DFT results

Compound	Space group	Case	Functional	Remark	Result
Sr2RuFeS6	C2/m	-	GGA-PBEsol	-	net moment 0.40 μB/atom
orthorhombic Bi2GeO5(110) with a cubic Pt(100) overlayer	-	-	r2SCAN+rVV10	-	shortest distance across 2.10 Å; interface dipole 1.54 eV
PdNi2Sn4 intermetallic	C2/m, #12	(110) surface plane, 11.6 Å thin film	HSE12s	-	work function 4.51 eV
CmSeI	Pmmn	-	r2SCAN+rVV10	-	bulk modulus 20 GPa
AgIn2AsS2	I-4m2, #119	-	DFT-LDA	-	volume 24.5 Å³/atom
BaGeSe3	Cmce	-	r2SCAN with spin–orbit coupling	-	valence spin splitting 0.00 meV; valence spin splitting coefficient α 0.00 eV Å; conduction spin splitting 0.00 meV; conduction spin splitting coefficient α 0.00 eV Å
tetragonal MgSiAs2(110) with a tetragonal CdGeAs2(110) overlayer	-	-	r2SCAN+rVV10	-	work of separation 0.95 J/m²; shortest distance across 2.35 Å; interface dipole 0.12 eV
Ge3TeSe2	P3m1	Se on Ge's site, site 1b at 1/3 2/3 0.32	r2SCAN+rVV10 with HSE06 band edges	further charges may be stable	transition level above valence band (0/-2) 0.14 eV; transition level below conduction band (0/-2) 0.55 eV
SrGe(PO4)2	C2/c	holes	r2SCAN with spin–orbit coupling	-	Seebeck coefficient at 600 K (doping 1e+18 per cm³) 740 μV/K; Seebeck coefficient at 600 K (doping 1e+19 per cm³) 542 μV/K; Seebeck coefficient at 600 K (doping 1e+20 per cm³) 346 μV/K; Seebeck coefficient at 600 K (doping 1e+21 per cm³) 164 μV/K
silver rhodium fluoride (Ag2RhF8)	C2/m, #12	-	r²SCAN	-	gap slope with pressure 50.4 meV/GPa; calculated gap slope with log volume -1.55 eV; calculated least direct gap slope with log volume -1.82 eV; log moment slope with log volume -0.07; hydrostatic bulk modulus 30.8 GPa
calcium gallium oxide (Ca3GaO)	Pm-3m, #221	-0.8% (001) biaxial strain	r²SCAN	doubtful: the k-mesh, or the interpolation on it, may be too coarse	volume 21.6 Å³/atom
Hf2NbIn intermetallic	P4/mmm, #123	(001) surface plane	r2SCAN+rVV10	-	surface energy 1.76 J/m2